Simulation summary

With PET-MAD-S 1.6 (machine-learned potential), we obtain for ScGa2AlN4 [Cmmm] (+2% biaxial strain in the (010) plane) a lowest zone-centre optic mode frequency (negative when imaginary) of 126.5 cm⁻¹.
Calculations on ZrRuTe [F-43m] (+0.8% uniaxial strain along [111]) with PET-OMat-S (machine-learned potential) yield a lowest zone-centre optic mode frequency (negative when imaginary) of 171.2 cm⁻¹.
With GGA-PBEsol, we obtain for SrRu2O6 [P-31m] (strained +2.25% in shear between [1-100] and [0001]) a lowest zone-centre optic mode frequency (negative when imaginary) of 100.9 cm⁻¹.
With HSE, we obtain for ordered Mg0.25Cd0.5Hg0.25Te [Pm] a lowest zone-centre optic mode frequency (negative when imaginary) of 24.35 cm⁻¹.
With GGA-PBEsol, we obtain for Ir3NiSi2 [P-4m2] a lowest zone-centre optic mode frequency (negative when imaginary) of 105.0 cm⁻¹, a phonon-limited basal-plane resistivity at 300 K of 7.851 micro-ohm cm, a ρ_c (phonon-limited, 300 K) of 9.410 micro-ohm cm, an electron-phonon coupling strength λ of 0.346 and an electron mean free path λ (300 K) of 10.34 nm.
With AM05, we obtain for MgLa2GaN [P4/mmm] a lowest zone-centre optic mode frequency (negative when imaginary) of 56.03 cm⁻¹.
Calculations on RbNaCdO2 [C2/m] with GGA-PBEsol yield a lowest zone-centre optic mode frequency (negative when imaginary) of 48.72 cm⁻¹.
Calculations on NiAs-type MgTe with DFT-LDA yield a lowest zone-centre optic mode frequency (negative when imaginary) of 95.80 cm⁻¹, a mean clamped-ion dielectric constant of 9.111, a directionally averaged long-wavelength refractive index of 3.018 and a birefringence (n_e − n_o) of 0.036.
With EAM (force field), we obtain for PdNi2Al [P4/mmm] (-1.5% strain along the [001] axis, no transverse cell relaxation) a lowest zone-centre optic mode frequency (negative when imaginary) of 126.9 cm⁻¹.
With PET-OMat-S (machine-learned potential), we obtain for CoGe2 [Pnnm] (same cell size and shape as IrGe2) a lowest zone-centre optic mode frequency (negative when imaginary) of 40.31 cm⁻¹.
Calculations on Fe5Ni [P4/mmm] (+3% uniaxial strain along [001]) with r²SCAN (remark: not the ground state) yield a lowest zone-centre optic mode frequency (negative when imaginary) of 78.30 cm⁻¹.
With HSE, we obtain for WPt2Cu [P4/mmm] (+1.5% (100) biaxial strain) a lowest zone-centre optic mode frequency (negative when imaginary) of 98.16 cm⁻¹.
With r2SCAN+D3(BJ)-ATM, we obtain for ordered Rb0.5K0.5NbO3 [R3m] a lowest zone-centre optic mode frequency (negative when imaginary) of 156.4 cm⁻¹, a mean clamped-ion dielectric constant of 4.846, a directionally averaged long-wavelength refractive index of 2.201 and a birefringence (n_e − n_o) of -0.111.
Calculations on CsBiS2 [R3m] with GGA-PBEsol yield a lowest zone-centre optic mode frequency (negative when imaginary) of 43.58 cm⁻¹, a mean clamped-ion dielectric constant of 7.900 and a directionally averaged long-wavelength refractive index of 2.811.
With SevenNet-l3i5 (machine-learned potential), we obtain for Mg2Pt3Si [R-3m] a lowest zone-centre optic mode frequency (negative when imaginary) of -36.91 cm⁻¹.
Experiment gives unstrained LiIO3 (P63) a thermal conductivity of 0.65 W/(m K) (along c, 300 K). Experiment gives unstrained LiIO3 (α, P63) a thermal conductivity of 1.27 W/(m K) (single crystal, in the basal plane). With r²SCAN, we obtain for alpha-LiIO3 (+0.8% (0001) biaxial strain) a lowest zone-centre optic mode frequency (negative when imaginary) of 89.74 cm⁻¹, a κ_l,avg (300 K) of 1.977 W/(m·K), a lattice thermal conductivity perpendicular to the c axis at 300 K of 1.915 W/(m·K), a c-axis component of the lattice thermal conductivity tensor at 300 K of 2.103 W/(m·K) and an average κ_L at 300 K (isotopically pure) of 1.981 W/(m·K).